Computed values

Calculations on hexagonal Al$_{3}$BaCa$_{2}$Ga$_{2}$ in P6$_{3}$/mmc, no. 194 with r2SCAN meta-GGA yield a hull distance of 0.0 meV per atom, an atomisation energy per atom of 3.31 eV per atom, a density of states at the Fermi level of 0.31 per eV per atom, a γ$_{band}$ of 5.84 mJ/(mol K²) and a density ρ of 3.75 g cm⁻³.

With r2SCAN meta-GGA, we obtain for V3Mn2Ni in P4/mmm a hull distance of 88 meV per atom, an atomisation energy per atom of 4.32 eV per atom, a density of states at the Fermi level of 0.88 per eV per atom, a γ$_{band}$ of 12.42 mJ/(mol K²) and a density ρ of 6.95 g cm⁻³.

With r2SCAN+U+rVV10, harmonic, we obtain for orthorhombic MoO$_{3}$ a ratio of upper to lower edge of the lowest phonon band gap (r2SCAN+U, 1 if no gap) of 1.02, a r2SCAN+U ZPE of 76.9 meV per atom and a vibrational contribution to the entropy at T = 298 K from r2SCAN with a Hubbard U correction of 74.4 J/(mol K). When MoO3 (Pnma) is measured, the standard entropy is 77.82 J/(mol K) (298 K).

Calculations on tetragonal CaCrOsP$_{2}$ in I-4m2, no. 119 with r2SCAN meta-GGA yield a hull distance of 5 meV per atom, an atomisation energy per atom of 4.87 eV per atom, a density of states at the Fermi level of 0.26 per eV per atom, a γ$_{band}$ of 3.00 mJ/(mol K²), a density ρ of 7.11 g cm⁻³ and a SOC-corrected formation energy of -0.764 eV per atom.